DFT results

When tetragonal Mg3InGa12 (space group P4/mmm, tetragonal) is calculated with r²SCAN, the imaginary dielectric function ε_2 (interband only) at 3 eV is 6.1 and the imaginary dielectric function ε_2 (interband only) at 5 eV is 1.5.